Simulation summary

| Compound | Symmetry | Method | Formation energy [eV/atom] |
|---|---|---|---|
| EuZn2 | #74 | r²SCAN | -0.3 |
| LaBi3Ni4O12 | #1 | r2SCAN+U | -1.5 |
| Ti2AlSn | #119 | r²SCAN | -0.4 |
| melilite-type Sr2MgGe2O7 | - | r²SCAN | -2.6 |
| rhombohedral BiFeO3 | R3c | r2SCAN+U | -1.5 |
| thortveitite-type In2Ge2O7 | - | HSE06 | -1.7 |
| Ra3V2Se8 | #166 | r2SCAN+rVV10 | -1.5 |
| TiCuIn | #194 | r2SCAN+SOC | -0.1 |